Calculated properties

C4H3BrO4 (P-1) by r2SCAN+rVV10 => m_h at 9° to [100] 3.5 m_0, hole mass 16° off the (010) normal 30 m_0
Rb2MoBr2F4 (I4/mmm, no. 139) by r2SCAN+U+rVV10 => in-plane (ab) hole effective mass 7.5 m_0, hole eff. mass (c direction) 4.4 m_0
MgSnSi2O6 (C2/c, no. 15) by r²SCAN => m_h* (7° from c) 2.7 m_0, m_h* (∥ b) 29 m_0, m* of holes at 7° from the normal to (100) 32 m_0
SeO2 (P2_12_12_1, no. 19) by r2SCAN+rVV10 => hole eff. mass (c direction) 2.8 m_0, hole mass along the a-axis 9.9 m_0, m_h* (∥ b) 13 m_0